Simulation summary

CsK2In3F12 (R-3m) / r²SCAN / splitting of the top two valence bands 0.00 eV
RbNa2TlBr6 (R3) / r2SCAN+rVV10 / splitting of the top two valence bands 0.00 eV
Ba3S4Br2 (C2/c) / r2SCAN+rVV10 / splitting of the top two valence bands 0.08 eV
SrGeSeO6 (P312) / r²SCAN / splitting of the top two valence bands 0.03 eV
Ag2Sc2TiS6 (P-31m) / r²SCAN / splitting of the top two valence bands 0.00 eV
BaGa2SiS6 (P1) / r²SCAN / splitting of the top two valence bands 0.13 eV
rubidium chlorate (RbClO3) (R3m) / r²SCAN / splitting of the top two valence bands 0.27 eV
CsTlCeBr6 (P-31c) / r2SCAN+rVV10 / splitting of the top two valence bands 0.00 eV
indium niobate (InNbO4) (C2/m) / r²SCAN / splitting of the top two valence bands 0.05 eV
K6U5O15(AsO4)2 (P21/c) / r²SCAN / splitting of the top two valence bands 0.00 eV
monoclinic lanthanum disulfide / r²SCAN / splitting of the top two valence bands 0.00 eV
TlSrF5 (C2/c) / r²SCAN / splitting of the top two valence bands 0.04 eV
Cs4Ho3ErSe8 (R-3m) / r2SCAN+rVV10 / splitting of the top two valence bands 0.00 eV
KBaBi (P63/mmc) / r2SCAN+rVV10 / splitting of the top two valence bands 1.28 eV
C2H5N4O3PZn (C2/c) / r2SCAN+rVV10 / splitting of the top two valence bands 0.00 eV
paraelectric lithium niobate / r²SCAN / splitting of the top two valence bands 0.00 eV
ZnGaAlS4 (I-4) / r²SCAN / splitting of the top two valence bands 0.00 eV
K2LiRh3F12 (R-3m) / r²SCAN / splitting of the top two valence bands 0.01 eV
Zn2InTaN4 (Pmn21) / r²SCAN / splitting of the top two valence bands 0.35 eV
C6H6ClN (P21/c) / r2SCAN+rVV10 / splitting of the top two valence bands 0.00 eV
C16H12Br2F2S2 (P-1) / r2SCAN+rVV10 / splitting of the top two valence bands 0.00 eV
C16H22Cl2N2O6PdS2 (P-1) / r2SCAN+rVV10 / splitting of the top two valence bands 0.04 eV
Na4Ho3TmSe8 (R-3m) / r2SCAN+rVV10 / splitting of the top two valence bands 0.00 eV
Cu2Al2Te3Se (C2) / r2SCAN+rVV10 / splitting of the top two valence bands 0.05 eV
RbCaAlTe3 (Cmcm) / r2SCAN+rVV10 / splitting of the top two valence bands 0.00 eV
MgNb2Ir3Sb3 (Cc) / r²SCAN / splitting of the top two valence bands 0.09 eV
Ag2GaAlO4 (I-4) / r²SCAN / splitting of the top two valence bands 0.07 eV
C5H9Br3O2 (P21/m) / r2SCAN+rVV10 / splitting of the top two valence bands 0.00 eV
defect chalcopyrite zinc gallium telluride / r2SCAN+rVV10 / splitting of the top two valence bands 0.00 eV
CsRb(IO3)2 (Pm) / r²SCAN / splitting of the top two valence bands 0.60 eV
Na2MgZr2Se6 (C2/m) / r2SCAN+rVV10 / splitting of the top two valence bands 0.00 eV
KHg3F7 (C2/m) / r²SCAN / splitting of the top two valence bands 0.19 eV